Computed values

formula  space group  case  method  remark  heat of solution ΔH_sol from the pure element [eV]
β-Mn3Al9Si  -  dilute Ru dopant  DFT (r2SCAN)  it replaces Mn; with a chemical potential of -1.02 eV for the replaced atom  -2.06
dimolybdenum carbide (Mo2C)  #60  dilute F-for-C substitution (F_C)  DFT (r2SCAN)  with a chemical potential of -0.4 eV for the replaced atom  0.99